Simulation summary

Compound & Space group & Case & Functional & Result \\
\hline
InCuSr & C2/m, No. 12 & - & r2SCAN & N_4d(E_F) of Sr in states/(eV·Sr atom) 0.44; N_3d(E_F) of Cu in states/(eV·Cu atom) 0.090; N_5s(E_F) of In in states/(eV·In atom) 0.059; N_5p(E_F) of In in states/(eV·In atom) 0.69 \\
C10H10N4O3 & C2 & - & HSE06 & calculated VBM–CBM gap 3.4 eV \\
AlFrH4 & I41/amd, No. 141 & - & r2SCAN & calculated VBM–CBM gap 4.8 eV \\
Be2CaAs2 & P-3m1, No. 164 & electron carriers & HSE06+SOC & Seebeck coefficient at 900 K and a carrier concentration of 1e+18 cm⁻³ -701 uV/K; Seebeck coefficient at 900 K and a carrier concentration of 1e+19 cm⁻³ -512 uV/K; Seebeck coefficient at 900 K and a carrier concentration of 1e+20 cm⁻³ -315 uV/K; Seebeck coefficient at 900 K and a carrier concentration of 1e+21 cm⁻³ -125 uV/K \\
Yb3Cu3Te4O12Cl6 & P2/c, No. 13 & - & r2SCAN+rVV10 & net magnetization 0.0 Bohr magnetons per atom \\
Ti2CoNiSi4 & Pm & - & RPA@r2SCAN & formation enthalpy -0.5 eV/atom \\
Pt2MoTi & P4/mmm, No. 123 & - & r2SCAN & CIELAB lightness L* 82; a* value 2; CIE b* -1; chroma C* 2 \\
Heusler SnTiFe2 & - & - & r2SCAN & root-mean-square displacement of Fe along one axis at 0 K 0.041 Å; root-mean-square displacement of Ti along one axis at 0 K 0.042 Å; root-mean-square displacement of Sn along one axis at 0 K 0.033 Å \\